Simulation summary

DFT-PBEsol predicts that tetragonal NiK2Cl5 in #107 has a unit-cell volume (Z = 2) of 421.2 Å³.

N12 gives monoclinic Al2Ga2Cd3ZnCa2 in #5 a unit-cell volume of 418.5 Å³, a number of formula units Z of 2 and a volume per atom of 20.93 Å³.

DFT-r2SCAN predicts that NbMoC in P3m1 has a volume of the conventional unit cell (3 atoms) of 39.78 Å³.

r²SCAN+rVV10 gives Ge(TeO3)2 in P21/c a cell volume of 266.9 Å³ and a number of formula units Z of 2.